orthorhombic ZrNb2SiC (Cmcm) | r²SCAN | density: 6.93 g/cm³ | energy relative to the most stable decomposition products: 51 meV per atom | cohesive energy (E_coh): 6.93 eV atom⁻¹ | DOS at E_F: 0.37 per eV per atom
monoclinic ZrMoSb4 (Cm) | r²SCAN | avg. Bader vol. (Zr): 15.3 Å³ | avg. Bader vol. (Mo): 17.3 Å³ | avg. Bader vol. (Sb): 26.9 Å³
triclinic UNpGa (P-1) | r²SCAN | minimum uranium–neptunium bond distance d_min: 2.52 Å | Ga–Ga nearest-neighbor distance: 3.03 Å
orthorhombic LaFeIn2 (Cmcm) | r²SCAN | resistivity × MFP, worst axis: 71.9 ×10⁻¹⁶ Ω m²